| compound | symmetry | theory | maximum polar LO phonon wavenumber [cm-1] |
|---|---|---|---|
| Ca4TiSn3Si4O20 | P-1 | r2SCAN | 1013 |
| low-temperature NiMg2H4 | - | r2SCAN | 1813 |
| Ti3Pt4Sb4 | I-42m | r2SCAN | 276 |
| ordered Rb1.5Na0.5WO4 | P-3m1, no. 164 | r2SCAN | 953 |
| Ag2MgSiTe4 | I-42m | r2SCAN and r2SCAN+rVV10 | 366 |
| Ho(CH3ON)2(HCO2)3 | C2, no. 5 | r2SCAN | 3560 |
| ZnNa2GeO4 | Pc, no. 7 | r2SCAN | 796 |
| Li2MnSiO4 | Pnma | r2SCAN+U and HSE06 | 1009 |